Computed values

Crystal & Symmetry & System & Method & Result \\
\hline
Cs2LiAl3F12 & R-3m & electrons & HSE06 + spin-orbit coupling & thermopower at 300 K for a doping level of 1e+18 cm⁻³ -404 μV/K; thermopower at 300 K for a doping level of 1e+19 cm⁻³ -213 μV/K; thermopower at 300 K for a doping level of 1e+20 cm⁻³ -69 μV/K \\
BaSnF4 & P4/nmm & electrons & r2SCAN + spin-orbit coupling & thermopower at 300 K for a doping level of 1e+18 cm⁻³ -568 μV/K; thermopower at 300 K for a doping level of 1e+19 cm⁻³ -369 μV/K; thermopower at 300 K for a doping level of 1e+20 cm⁻³ -174 μV/K; thermopower at 300 K for a doping level of 1e+21 cm⁻³ -29 μV/K \\
cubic BaTiO3 & Pm-3m & electrons & HSE06 + spin-orbit coupling & thermopower at 300 K for a doping level of 1e+18 cm⁻³ -601 μV/K; thermopower at 300 K for a doping level of 1e+19 cm⁻³ -404 μV/K; thermopower at 300 K for a doping level of 1e+20 cm⁻³ -218 μV/K; thermopower at 300 K for a doping level of 1e+21 cm⁻³ -80 μV/K \\
MgHg2S3 & Cmc2_1 & holes & HSE06 + spin-orbit coupling & thermopower at 300 K for a doping level of 1e+18 cm⁻³ 573 μV/K; thermopower at 300 K for a doping level of 1e+19 cm⁻³ 376 μV/K; thermopower at 300 K for a doping level of 1e+20 cm⁻³ 191 μV/K; thermopower at 300 K for a doping level of 1e+21 cm⁻³ 69 μV/K \\